We ran anisotropic Eliashberg theory in r²SCAN on HfIrSn in F-43m, No. 216 and found that its superconducting temperature by anisotropic Eliashberg theory in r2SCAN is 3.2 K.
When Ba3Al2Ge4 in P31m, No. 157 is calculated with anisotropic Eliashberg theory in r²SCAN, the superconducting temperature by anisotropic Eliashberg theory in r2SCAN is 7.4 K.
We ran anisotropic Eliashberg theory in r²SCAN on TiNb6Al in R-3m, No. 166 and found that its superconducting temperature by anisotropic Eliashberg theory in r2SCAN is 11.4 K.
When Ac3Os in C2/m, No. 12 is calculated with anisotropic Eliashberg theory in r²SCAN, the superconducting temperature by anisotropic Eliashberg theory in r2SCAN is 0.6 K.